First-principles data

Within PBEsol, A15 Cr₃Pt is found to have a softest optical mode frequency at q = 0 (negative if unstable) of 86.55 cm-1.

Within SG4, AgRhS₂ in P3̄m1 is found to have a softest optical mode frequency at q = 0 (negative if unstable) of 38.12 cm-1.

Within HSE06, K2CdSiTe4 in I-42m is found to have a softest optical mode frequency at q = 0 (negative if unstable) of 45.57 cm-1.

Within r²SCAN, TiPtGe in P6̄m2 is found to have a softest optical mode frequency at q = 0 (negative if unstable) of 98.49 cm-1.

Within HSE06, TiTa₂C₃ in Immm (keeping the HfTa₂C₃ lattice) is found to have a softest optical mode frequency at q = 0 (negative if unstable) of 116.9 cm-1.

SrScAgTe₃ in C2/m was studied in PBEsol, where its softest optical mode frequency at q = 0 (negative if unstable) equals 12.58 cm-1.

Within PBEsol, MgInAlSe4 in I-4 is found to have a softest optical mode frequency at q = 0 (negative if unstable) of 67.58 cm-1, an ε∞ (isotropic average) of 6.238, a Tr(κL)/3 at 300 K of 4.533 W m⁻¹ K⁻¹, a phonon thermal conductivity perpendicular to the c-axis at 300 K of 3.902 W m⁻¹ K⁻¹, a κL,c(300 K) of 5.794 W m⁻¹ K⁻¹ and a direction-averaged lattice contribution to the thermal conductivity at 300 K with every element isotopically pure of 4.616 W m⁻¹ K⁻¹.

Within r²SCAN, CaAg4P2 in Cmmm (-1.6% biaxial strain in the (001) plane) is found to have a softest optical mode frequency at q = 0 (negative if unstable) of 73.34 cm-1.

Cr₃Co₄Ge₂ in P3̄m1 was studied in PBEsol, where its softest optical mode frequency at q = 0 (negative if unstable) equals 118.8 cm-1.

Li2AgIrCl6 in P-3m1 was studied in PBEsol, where its softest optical mode frequency at q = 0 (negative if unstable) equals -60.74 cm-1, its ε∞ (isotropic average) equals 2.886 and its long-wavelength index of refraction (isotropic average) equals 1.699.

Within MACE-MPA-0 (machine-learned potential), calcium metatantalate in P4/mmm is found to have a softest optical mode frequency at q = 0 (negative if unstable) of -53.01 cm-1.